Calculated properties

At the rMS-RPBEl level, CsAgC2 (cesium silver carbide) in P4/mmm, no. 123 shows an E_f of 0.28 eV atom⁻¹.
At the r²SCAN level, ScRuIn3 in Pm-3m shows a number of 5p electrons per indium atom in filled states of 2.1 and a centre of gravity of the occupied In 5p states with respect to the Fermi energy of -3.42 eV.
At the r²SCAN+rVV10 level, amorphous 91.3GeO2–8.7Al2O3 (mol%) (remark: a learned potential made the glass) shows a site-averaged Al Born charge of 2.74 e, a site-averaged Ge Born charge of 3.30 e and a site-averaged O Born charge of -1.67 e.
At the r²SCAN level, the Y-Ru-Cu compound Y5RuCu4 in P4/mmm, no. 123 shows a bare Drude plasma energy of 4.43 eV, a smallest eigenvalue of the unscreened plasma frequency tensor of 4.15 eV, an energy of the lowest plasmon mode of 12.07 eV, a localised surface plasmon Q factor (−ε1/ε2) for 633 nm light of 0.25, a solar absorptivity of the opaque material of 41 % and a daylight transmittance of a 10 nm film of 39 %.
At the r²SCAN+rVV10 level, LaPrGeCl2 in P3m1, no. 156 shows an electron effective mass mn* (density of states) of 0.98 m_e, a conduction band effective density of states Nc at 300 K of 2.4e+19 cm^-3, a spacing of the two lowest CBs of 1.84 eV, a mh* of 1.3 m_e, a m*_DOS,h of 3.1 m_e and a 300 K effective density of valence-band states NV of 1.3e+20 cm^-3.
According to r²SCAN, DyMnGe (dysprosium manganese germanide) in Pnma, no. 62 has a magnitude of the Ge quadrupole coupling constant of 25.0 MHz and a highest NQR transition frequency for Ge of 4.15 MHz.
According to r²SCAN+U+rVV10, TlMoH2Br8 in P-1, no. 2 has a 300 K effective density of valence-band states NV of 6.5e+19 cm^-3, an energy separation to the next valence band of the same spin of 0.85 eV and an energy separation between the spin-up and spin-down valence-band maxima of 0.48 eV.
According to r²SCAN, the Sr-Pd-Ag compound SrPd3Ag9 in C2/m, no. 12 has a reflectance at a wavelength of 450 nm of 49 %, a reflectance at a wavelength of 550 nm of 56 %, a reflectance at a wavelength of 633 nm of 64 % and a reflectance at a wavelength of 650 nm of 66 %.
According to r²SCAN, TlHg2InF8 (thallium mercury indium fluoride) in P-1, no. 2 has a number of 5s electrons per indium atom in filled states of 0.4, an In 5s-band center vs. VBM (occupied states) of -6.05 eV, a number of 5p electrons per indium atom in filled states of 0.5, an In 5p-band center vs. VBM (occupied states) of -4.39 eV, a number of 2p electrons per fluorine atom in filled states of 5.6 and a F 2p-band center vs. VBM (occupied states) of -3.54 eV.
According to r²SCAN with HSE06 band edges, Pr substituting for Tb (PrTb) in terbium tantalate in C2/c, no. 15 (in the growth environment that most promotes this defect) has a formation energy in the 0 charge state with the Fermi level at the valence band maximum of 0.13 eV.
According to r²SCAN, a (10-12) slab of LaMg2P2 (lanthanum magnesium phosphide) in P-3m1, no. 164 has a surface energy γ of 0.80 J/m2.
At the r²SCAN level, MgIr2B2 (magnesium iridium boride) in I4/mmm, no. 139 shows a DOS at the Fermi level (SOC included) of 0.12 per eV per atom and a spin-orbit-corrected cohesive energy E_coh of 5.84 eV atom⁻¹.
At the r²SCAN+rVV10 level, Mg2Cd2Te3Se in C2, no. 5 shows a shear modulus of 13.8 GPa, an elastic modulus (E) of 37.5 GPa, a transverse contraction ratio of 0.35, a calculated density of 4.75 g/cc, a bulk modulus under hydrostatic loading of 43.0 GPa and a universal elastic anisotropy index of 1.0.
At the r²SCAN level, Gd3BiO3 (gadolinium bismuth oxide) in C2/m, no. 12 shows a Gd phonon band center of 121 1/cm, a Bi phonon band center of 80 1/cm and an O phonon band center of 360 1/cm.
At the r²SCAN level, Pd5SnSb in P4/mmm shows an elastic constant C11 of 187 GPa, an elastic constant C12 of 124 GPa, an elastic constant C13 of 138 GPa, an elastic constant C33 of 178 GPa, an elastic constant C44 of 57.8 GPa and an elastic constant C66 of 48.2 GPa.
At the r²SCAN+D3(BJ) level, HfTiVSe6 in Cm (+3% uniaxial strain along [010], other dimensions held) shows an average DOS within approximately ±0.2 eV of the Fermi level of 0.367 states/eV per atom, a degree of spin polarisation around EF of 60.32 %, a highest spin moment of any atom of 1.489 μB, an E_strain of 6.019 meV per atom and an applied uniaxial stress (σ > 0 for tension) of 2.835 GPa.
According to PBEsol, CsLiTeBr4Cl2 in C2 has an atomic volume of 35.7 Å^3/atom.
At the r²SCAN level, RhNbO4 in I41md shows a frequency of the strongest Raman-active phonon of 802 1/cm, a percentage share of the strongest Raman line in the spectrum's area of 34, a differential Raman cross section per unit volume of the strongest line of 5100 ×10⁻⁹ per cm per sr, a Raman efficiency summed over all modes of 15000 ×10⁻⁹ per cm per sr and an average electronic dielectric constant of 8.63.
According to r²SCAN, Ag2Ga2SeS3 in C2, no. 5 has an elastic constant C46 of -5.9 GPa.
At the SevenNet-l3i5 (machine-learned potential) level, the Ti-Cu-Ag compound Ti2CuAg3 in P-6m2, no. 187 (-1.5% (11-20) biaxial strain) shows an E_strain of 3.744 meV per atom and an average in-plane normal stress (+ tensile, − compressive) of -2.563 GPa.
According to r²SCAN, PtAuGa2 in Pmc21 has an atomic volume of 16.7 Å^3/atom.
According to r²SCAN, BaCa2(CO3)2F2 in Cmcm, no. 63 has a number of 2p electrons per fluorine atom in filled states of 5.8 and a F 2p-band center vs. VBM (occupied states) of -2.70 eV.
According to MS-PBEl, Rh3ReAs4 (rhodium rhenium arsenide) in Pm, no. 6 has an average DOS within approximately ±0.2 eV of the Fermi level of 0.531 states/eV per atom.
According to r²SCAN+rVV10 with HSE06 band edges, P-3m1 MgCl2(0001) on Fm-3m Cs2TeCl6(111) has a band offset VBM(MgCl2) − VBM(Cs2TeCl6) of -2.45 eV and a band offset CBM(MgCl2) − CBM(Cs2TeCl6) of 1.37 eV.